## LaNiO2(O2) in P-1
r2SCAN+U, Reuss's bound at 300 K results
Reuss bulk modulus at 300 K by r2SCAN+U: 103.8 GPa